Calculated properties

C$_{4}$H$_{7}$NO$_{6}$P$_{2}$S$_{2}$ (space group P$\bar{1}$, triclinic) by r2SCAN+rVV10 -> electron effective mass 5.30 m_0
AlNbO4 (space group C2/c) by LAK (remark: doubtful) -> electron effective mass 4.22 m_0
Lu$_{2}$Ru$_{2}$O$_{7}$ (space group Fd$\bar{3}$m, cubic) by r2SCAN -> electron effective mass 1.30 m_0
vanadium dioxyfluoride (space group Pbcm, orthorhombic) by r2SCAN+rVV10 -> electron effective mass 7.00 m_0
TiSn3S8 (space group P2/m) by r2SCAN+D3(BJ) -> electron effective mass 0.75 m_0
CsCdYF$_{6}$ (space group P312, trigonal) by PBEsol -> electron effective mass 0.65 m_0
AsPN$_{2}$F$_{4}$ (space group Cm, monoclinic) by TASK -> electron effective mass 1.73 m_0
CaCu$_{2}$F$_{6}$ (space group I4/mmm, tetragonal) by r2SCAN -> electron effective mass 3.80 m_0
NaAg2PS4 (space group I-42m) by r2SCAN -> electron effective mass 0.29 m_0
Cs$_{4}$K$_{3}$NaF$_{8}$ (space group R$\bar{3}$m, rhombohedral) by r2SCAN -> electron effective mass 0.54 m_0
C$_{10}$H$_{8}$B$_{2}$N$_{4}$F$_{4}$ (space group C2/m, monoclinic) by r2SCAN+rVV10 -> electron effective mass 1.10 m_0